* Hf3 N4 Zr1 (space group Pm-3m, cubic): r²SCAN (remark: metallic, and in good metals electrons carry most of the heat) electronic thermal conductivity by Wiedemann Franz at 300 K 49 W/(m K), bulk over shear modulus 1.69, longitudinal sound speed 6.41 km/s, transverse sound speed 3.69 km/s, mean sound speed 4.09 km/s, Debye temperature 537 K, minimum lattice thermal conductivity 1.5 W/(m K)
* Ce1 Li4 S8 Y3 (space group R-3m, rhombohedral): r²SCAN site moments (Ce) 0.98 μB
* Co1 Ge2 Hf1 (space group P4/nmm, tetragonal): r²SCAN bulk modulus 130 GPa
* Ge1 Na1 Sb1 Te3 (space group P3m1, trigonal): HSE calculated least direct gap 1.35 eV
* Cl6 Rb1 Sr1 Tl1 (space group P-31c, trigonal): r²SCAN+rVV10 volume 33.3 Å³/atom
* Rb1 Se1 Te1 (space group C2, monoclinic): r²SCAN+rVV10 energy above hull 73 meV/atom, cohesive energy 2.77 eV/atom, density 4.18 g/cm³, formation energy with spin-orbit coupling -0.753 eV/atom
* Pr1 S6 Tb1 Yb2 (space group P2_1/m, monoclinic), evaluated at temperature T = 300 K: r²SCAN+rVV10 cubic forces at classical thermal displacements percent of harmonic 19, four phonon percent of heat carrying phonons scattering 5, tunnelling percent of conductivity 3
* Ba2 Sn1 Te3 (space group P-3m1, trigonal): r²SCAN+rVV10 (remark: without LO-TO splitting) highest zone-center phonon 130 cm-1